According to DFT (r2SCAN), Pd3Tl2SeS (R3m, no. 160) has a density of 9.62 g/cm³, an energy above competing phases of 1 meV/atom, a cohesive energy of 3.54 eV/atom and a states at Fermi level of 0.54 per eV per atom.
According to DFT (r2SCAN), Sc4W2Si3C3 (C2/c, no. 15) has a plasma frequency of 2.14 eV, a rms Fermi velocity of 2.88 ×10⁵ m/s, a resistivity times mean free path of 35.2 ×10⁻¹⁶ Ω m², a lowest plasma frequency of 1.83 eV, a highest plasma frequency of 2.48 eV and a resistivity times mean free path along best axis of 29.3 ×10⁻¹⁶ Ω m².
At the DFT (r2SCAN) level, Zr2MnPd9 (P4/mmm, no. 123) shows a site moments (Mn) of 4.26 μB.
According to DFT (r2SCAN), BaRhIrB2 (I-4m2, no. 119) (remark: metallic, and in good metals electrons carry most of the heat) has an electronic thermal conductivity by Wiedemann Franz at 300 K of 22 W/(m K), a bulk over shear modulus of 1.72, a longitudinal sound speed of 4.64 km/s, a transverse sound speed of 2.66 km/s, a mean sound speed of 2.95 km/s, a Debye temperature of 337 K and a minimum lattice thermal conductivity of 0.82 W/(m K).